Sc-Zr-Ta compound Sc6ZrTa [Pmm2, No. 25] by r2SCAN → conventional cell volume 184.9 Å³, number of formula units Z 1, volume per atom 23.11 Å³
Al3PAs2 [Imm2, No. 44] by LDA → conventional cell volume 258.2 Å³, number of formula units Z 2
Sr2CdO2I2 [C2/m] by r2SCAN → conventional cell volume 367.5 Å³, number of atoms in the cell 14
yttrium nickel boride Y3Ni13B2 [P6/mmm, No. 191] by PET-OMat-S (machine-learned potential) → conventional cell volume 229.3 Å³, number of atoms in the cell 18, volume per atom 12.74 Å³
Ta3Hf2C5 [C2/m] by revTPSS → conventional cell volume 229.8 Å³, number of formula units Z 2
Co3Ni [P-6m2] by EAM (force field) → conventional cell volume 43.91 Å³, number of atoms in the cell 4, volume per atom 10.98 Å³
Ba4CuN3 [P2/c] by r2SCAN → conventional cell volume 772.5 Å³, number of atoms in the cell 32
Zr-Au-Cu compound Zr4AuCu [I422, No. 97] by EAM (force field) → conventional cell volume (Z = 2) 247.2 Å³, volume per atom 20.60 Å³
Ba-Mg-Sn compound BaMgSn [P4/nmm, No. 129] by PBEsol → conventional cell volume 191.9 Å³, number of formula units Z 2
Rb3Cr5O10 [Cm] by r2SCAN+rVV10 → conventional cell volume (36 atoms) 485.3 Å³, volume per atom 13.48 Å³
SnSi4CGe4 [R3m, No. 160] by r2SCAN → conventional cell volume (hexagonal axes) 611.4 Å³, number of atoms in the cell 30, volume per atom 20.38 Å³
zinc germanium nitride [P2_1/c, No. 14] by r2SCAN → conventional cell volume 191.2 Å³, number of formula units Z 4
Aurivillius-phase lead bismuth niobate [Cmc2_1, No. 36] by r2SCAN → conventional cell volume 789.0 Å³, number of formula units Z 4
tin germanide Sn7Ge [P-43m, No. 215] by PET-OMAD-S (machine-learned potential) → conventional cell volume (8 atoms) 265.5 Å³, volume per atom 33.19 Å³
zirconium digermanide [Fddd, No. 70] by PET-OMAD-S (machine-learned potential) → conventional cell volume (24 atoms) 423.5 Å³
TiNb5C5 [C2/m] by r2SCAN → conventional cell volume 262.0 Å³, number of atoms in the cell 22
silver tungsten oxide Ag4WO5 [I-4, No. 82] by HSE06 → conventional cell volume 375.6 Å³, number of formula units Z 2
AgTaTe3 [Cmcm] by r2SCAN → conventional cell volume (Z = 4) 524.6 Å³
lead tin oxide PbSnO2 [Pmma, No. 51] by r2SCAN+rVV10 → conventional cell volume 150.6 Å³, number of atoms in the cell 8
Sc6ON4 [C2/m] by OFR2 → conventional cell volume (22 atoms) 271.3 Å³, volume per atom 12.33 Å³
gallium scandium aluminum nitride Ga4ScAlN6 [Cm, No. 8] by MACE-MPA-0 (machine-learned potential) → conventional cell volume 286.4 Å³, number of formula units Z 2
niobium titanium molybdenum sulfide Nb2TiMoS8 [Pm, No. 6] by r2SCAN → conventional cell volume (12 atoms) 229.2 Å³
Na2HfWO6 [R-3] by TPSSh → conventional cell volume (hexagonal axes) 364.1 Å³, number of atoms in the cell 30
hafnium vanadium antimonide Hf6VSb2 [P-62m, No. 189] by r2SCAN → conventional cell volume 189.1 Å³, number of formula units Z 1, volume per atom 21.02 Å³